Computed values

We ran r2SCAN meta-GGA on Nd3Tl (Pm-3m) and found that its mean Bader basin volume (Nd) is 27.7 Å³ and its mean Bader basin volume (Tl) is 41.1 Å³.
When barium actinium sulfide (Ba5AcS6) (C2/m) is calculated with r2SCAN+rVV10, the mean Bader basin volume (Ba) is 27.8 Å³, the mean Bader basin volume (Ac) is 26.2 Å³ and the mean Bader basin volume (S) is 35.6 Å³.
We ran r2SCAN+U+rVV10 on CuSb2Xe2F16 (P21/c) and found that its mean Bader basin volume (Cu) is 8.8 Å³, its mean Bader basin volume (Sb) is 8.2 Å³, its mean Bader basin volume (Xe) is 31.5 Å³ and its mean Bader basin volume (F) is 15.3 Å³.
We ran r2SCAN+rVV10 on rubidium zinc indium chloride (RbZnInCl6) (P-31c) and found that its mean Bader basin volume (Rb) is 28.5 Å³, its mean Bader basin volume (Zn) is 10.3 Å³, its mean Bader basin volume (In) is 13.5 Å³ and its mean Bader basin volume (Cl) is 31.3 Å³.
We ran r2SCAN+rVV10 on Cs3ScU2Te6 (C2/m) and found that its mean Bader basin volume (Cs) is 40.1 Å³, its mean Bader basin volume (Sc) is 12.5 Å³, its mean Bader basin volume (U) is 24.8 Å³ and its mean Bader basin volume (Te) is 48.4 Å³.
We ran r2SCAN+rVV10 on RbCuHfTe2Se (Cmcm) and found that its mean Bader basin volume (Rb) is 26.8 Å³, its mean Bader basin volume (Cu) is 14.5 Å³, its mean Bader basin volume (Hf) is 14.4 Å³, its mean Bader basin volume (Te) is 40.6 Å³ and its mean Bader basin volume (Se) is 29.4 Å³.
We ran r2SCAN meta-GGA on intermetallic Ca2Au2In (P4/mbm) and found that its mean Bader basin volume (Ca) is 13.8 Å³, its mean Bader basin volume (Au) is 31.4 Å³ and its mean Bader basin volume (In) is 31.2 Å³.
We ran r2SCAN meta-GGA on CaNi4B (P6/mmm) and found that its mean Bader basin volume (Ca) is 12.1 Å³, its mean Bader basin volume (Ni) is 13.3 Å³ and its mean Bader basin volume (B) is 7.8 Å³.
We ran r2SCAN meta-GGA on Ba2ZnTeO6 (Fm-3m) and found that its mean Bader basin volume (Ba) is 21.1 Å³, its mean Bader basin volume (Zn) is 8.8 Å³, its mean Bader basin volume (Te) is 8.4 Å³ and its mean Bader basin volume (O) is 12.6 Å³.
When C9H17CoN6 (P-1) is calculated with r2SCAN+rVV10, the mean Bader basin volume (Co) is 7.8 Å³, the mean Bader basin volume (C) is 8.6 Å³, the mean Bader basin volume (N) is 16.4 Å³ and the mean Bader basin volume (H) is 5.8 Å³.
When barium niobium oxide (Ba6Nb2O11) (P1) is calculated with r2SCAN meta-GGA, the mean Bader basin volume (Ba) is 24.0 Å³, the mean Bader basin volume (Nb) is 9.7 Å³ and the mean Bader basin volume (O) is 15.7 Å³.
When holmium niobium oxide (HoNbO4) (C2/c) is calculated with r2SCAN meta-GGA, the mean Bader basin volume (Ho) is 12.3 Å³, the mean Bader basin volume (Nb) is 9.5 Å³ and the mean Bader basin volume (O) is 12.7 Å³.
When intermetallic Y2PtAuIn4 (Amm2) is calculated with r2SCAN meta-GGA, the mean Bader basin volume (Y) is 16.9 Å³, the mean Bader basin volume (Pt) is 27.0 Å³, the mean Bader basin volume (Au) is 26.9 Å³ and the mean Bader basin volume (In) is 22.7 Å³.
When sodium tin sulfide (Na4Sn3S8) (C2/c) is calculated with r2SCAN meta-GGA, the mean Bader basin volume (Na) is 10.3 Å³, the mean Bader basin volume (Sn) is 17.0 Å³ and the mean Bader basin volume (S) is 34.3 Å³.
We ran r2SCAN+U+rVV10 on Ti3ICl7 (Cm) and found that its mean Bader basin volume (Ti) is 10.3 Å³, its mean Bader basin volume (I) is 39.3 Å³ and its mean Bader basin volume (Cl) is 30.1 Å³.
We ran r2SCAN+rVV10 on Sr2BiGeSe5 (Cmc21) and found that its mean Bader basin volume (Sr) is 19.8 Å³, its mean Bader basin volume (Bi) is 24.4 Å³, its mean Bader basin volume (Ge) is 17.1 Å³ and its mean Bader basin volume (Se) is 33.7 Å³.
When intermetallic Sr6Ca5Mg (Immm) is calculated with r2SCAN meta-GGA, the mean Bader basin volume (Sr) is 33.2 Å³, the mean Bader basin volume (Ca) is 60.1 Å³ and the mean Bader basin volume (Mg) is 69.9 Å³.
We ran r2SCAN meta-GGA on Ti3C2Bi (P63/mmc) and found that its mean Bader basin volume (Ti) is 9.4 Å³, its mean Bader basin volume (C) is 13.9 Å³ and its mean Bader basin volume (Bi) is 27.6 Å³.
We ran r2SCAN meta-GGA on Mg3Ni9C2P (P-3m1) and found that its mean Bader basin volume (Mg) is 5.7 Å³, its mean Bader basin volume (Ni) is 14.2 Å³, its mean Bader basin volume (C) is 8.1 Å³ and its mean Bader basin volume (P) is 16.2 Å³.
We ran r2SCAN+rVV10 on rubidium silver tin chloride (RbAgSnCl6) (P-31c) and found that its mean Bader basin volume (Rb) is 28.8 Å³, its mean Bader basin volume (Ag) is 19.8 Å³, its mean Bader basin volume (Sn) is 12.5 Å³ and its mean Bader basin volume (Cl) is 32.8 Å³.
When LaY2Pd2Al7 (R-3m) is calculated with r2SCAN meta-GGA, the mean Bader basin volume (La) is 21.7 Å³, the mean Bader basin volume (Y) is 17.1 Å³, the mean Bader basin volume (Pd) is 25.5 Å³ and the mean Bader basin volume (Al) is 17.9 Å³.
When niobium fluoride (NbF5) (Pmc21) is calculated with r2SCAN+rVV10, the mean Bader basin volume (Nb) is 8.8 Å³ and the mean Bader basin volume (F) is 15.7 Å³.
We ran r2SCAN+rVV10 on lanthanum tin antimonide (La8Sn3Sb3) (C2) and found that its mean Bader basin volume (La) is 26.0 Å³, its mean Bader basin volume (Sn) is 42.5 Å³ and its mean Bader basin volume (Sb) is 42.1 Å³.
When intermetallic CuInGa (F-43m) is calculated with r2SCAN meta-GGA, the mean Bader basin volume (Cu) is 15.7 Å³, the mean Bader basin volume (In) is 20.8 Å³ and the mean Bader basin volume (Ga) is 18.7 Å³.
When intermetallic ScTaGa (P4/nmm) is calculated with r2SCAN meta-GGA, the mean Bader basin volume (Sc) is 12.3 Å³, the mean Bader basin volume (Ta) is 19.2 Å³ and the mean Bader basin volume (Ga) is 26.5 Å³.
We ran r2SCAN meta-GGA on YSc2HfRh4 (R-3m) and found that its mean Bader basin volume (Y) is 13.9 Å³, its mean Bader basin volume (Sc) is 10.4 Å³, its mean Bader basin volume (Hf) is 13.3 Å³ and its mean Bader basin volume (Rh) is 23.3 Å³.
We ran r2SCAN+rVV10 on 1T-ZrS2 (P-3m1) and found that its mean Bader basin volume (Zr) is 12.3 Å³ and its mean Bader basin volume (S) is 28.1 Å³.
We ran r2SCAN meta-GGA on niobium indium carbide (Nb2InC) (R3m) and found that its mean Bader basin volume (Nb) is 14.6 Å³, its mean Bader basin volume (In) is 22.7 Å³ and its mean Bader basin volume (C) is 11.2 Å³.
We ran r2SCAN meta-GGA on intermetallic Ca3Zn2Ga4 (C2/m) and found that its mean Bader basin volume (Ca) is 14.4 Å³, its mean Bader basin volume (Zn) is 21.9 Å³ and its mean Bader basin volume (Ga) is 26.5 Å³.
When C7H5N (Pc) is calculated with r2SCAN+rVV10, the mean Bader basin volume (C) is 11.9 Å³, the mean Bader basin volume (H) is 6.3 Å³ and the mean Bader basin volume (N) is 15.6 Å³.
When cesium protactinium uranium sulfide (Cs4Pa3US12) (Im-3m) is calculated with r2SCAN+rVV10, the mean Bader basin volume (Cs) is 34.9 Å³, the mean Bader basin volume (Pa) is 18.7 Å³, the mean Bader basin volume (U) is 18.5 Å³ and the mean Bader basin volume (S) is 30.5 Å³.
We ran r2SCAN+U on CuMg(SeO3)2 (C2/m) and found that its mean Bader basin volume (Cu) is 11.4 Å³, its mean Bader basin volume (Mg) is 4.8 Å³, its mean Bader basin volume (Se) is 15.8 Å³ and its mean Bader basin volume (O) is 14.7 Å³.